crystal & symmetry & functional & Drude plasma energy ħΩ_p [eV] & √⟨v_F²⟩ [×10⁵ m/s] & electrical resistivity times electron MFP [×10⁻¹⁶ Ω m²] & plasma frequency along the direction where it is lowest [eV] & ωp,max [eV] & product of resistivity and electron mean free path along the most favourable axis [×10⁻¹⁶ Ω m²] \\
\hline
Rh2HfEu & P4/mmm, no. 123 & r2SCAN & 3.56 & 4.24 & 19.3 & 3.42 & 3.63 & 19.3 \\
WPuN3 & R3c, no. 161 & r2SCAN & 0.40 & 1.47 & 649 & 0.39 & 0.41 & 629 \\
Pt9PdY2 & P4/mmm, no. 123 & r2SCAN & 3.76 & 2.91 & 11.9 & 2.35 & 4.30 & 9.66 \\
RuCoBaP2 & I-4m2, no. 119 & r2SCAN & 3.39 & 5.13 & 23.0 & 2.19 & 3.85 & 17.7 \\
Rh2Ti2La & I4/mmm, no. 139 & r2SCAN & 3.31 & 3.09 & 14.8 & 2.55 & 3.63 & 12.7 \\
BiSnPt2Ba & P21/m, no. 11 & r2SCAN+rVV10 & 3.54 & 5.20 & 22.9 & 2.26 & 4.28 & 16.3 \\
Rh3NiCo2 & Cmmm, no. 65 & r2SCAN & 6.24 & 4.48 & 7.04 & 5.87 & 6.54 & 5.98 \\
Ru2MnMgC & P4/mmm, no. 123 & r2SCAN & 3.10 & 2.78 & 15.4 & 2.94 & 3.41 & 13.6 \\